DFT results

Ni2Fe3 [C2/m] by PET-OMat-S (machine-learned potential) → unit cell volume 113.6 Å³, number of atoms in the cell 10